Formula; Symmetry; Case; Method; Result
cubic Al4LaBa; F-43m; -; DFT (r2SCAN); "energy above hull 56 meV/atom; cohesive energy 3.75 eV/atom; states at Fermi level 0.45 per eV per atom; unenhanced Sommerfeld coefficient 6.42 mJ/(mol K²); density 4.48 g/cm³"
cubic RuCr4W; F-43m; -; DFT (r2SCAN); "energy above hull 287 meV/atom; cohesive energy 4.43 eV/atom; states at Fermi level 0.83 per eV per atom; unenhanced Sommerfeld coefficient 11.76 mJ/(mol K²); density 10.91 g/cm³; formation energy with spin-orbit coupling 0.275 eV/atom"
tetragonal CuPd4Ba2Ge3; P-4m2; -; DFT (r2SCAN); "energy above hull 73 meV/atom; cohesive energy 4.19 eV/atom; states at Fermi level 0.49 per eV per atom; unenhanced Sommerfeld coefficient 11.6 mJ/(mol K²); density 7.86 g/cm³"
TiCo4Ni3; I4/mmm; at 9 GPa; PBEsol+DMFT; electronic heat capacity coefficient γ 101.76 mJ/(mol K²)